First-principles data

Within r²SCAN, orthorhombic SnTiS₄ (space group Imma, #74) is found to have a conventional cell volume of 525.9 Å³, a number of formula units Z of 4 and a volume per atom of 21.91 Å³.
orthorhombic Al₂In₂PAs₃ (space group Fmm2, #42) was studied in r²SCAN, where its conventional cell volume (32 atoms) equals 794.3 Å³ and its volume per atom equals 24.82 Å³.
Within r²SCAN, BaIn4Ga2 (space group Cmmm) is found to have a conventional cell volume of 371.1 Å³, a number of atoms in the cell of 14 and a volume per atom of 26.51 Å³.
WO3 (space group R3c) was studied in r²SCAN+rVV10, where its conventional cell volume (hexagonal axes, 24 atoms) equals 309.1 Å³.
LaScAsTe (space group R3m) was studied in HISS, where its conventional cell volume (hexagonal axes) equals 323.0 Å³ and its number of formula units Z equals 3.
stannite copper cadmium tin sulfide (space group I-42m, #121) was studied in r²SCAN+rVV10, where its conventional cell volume equals 334.6 Å³, its number of formula units Z equals 2 and its volume per atom equals 20.91 Å³.
Within PET-OMat-S (machine-learned potential), Ta2FeIr2NiZn2 (space group P-4m2) is found to have a conventional cell volume (8 atoms) of 113.9 Å³.
rhombohedral Mo₂BaK₂O₈ (space group R-3m, #166) was studied in CHGNet 0.3.0 (machine-learned potential), where its conventional cell volume (hexagonal axes) equals 708.4 Å³ and its number of formula units Z equals 3.
Within r²SCAN+rVV10, monoclinic Co₂Y₂Se₅ (space group C2/m, #12) is found to have a conventional cell volume of 389.7 Å³ and a number of formula units Z of 2.
Within PBE+D3(BJ), monoclinic Hf₂SSeTe₂ (space group Pm, #6) is found to have a conventional cell volume of 155.2 Å³ and a number of atoms in the cell of 6.
Within r²SCAN+rVV10, GdAt2Br (space group C2/m) is found to have a conventional cell volume of 696.0 Å³, a number of formula units Z of 4 and a volume per atom of 43.50 Å³.
hexagonal Co₆TiGe₆ (space group P6/mmm, #191) was studied in PBEsol, where its conventional cell volume (13 atoms) equals 162.1 Å³.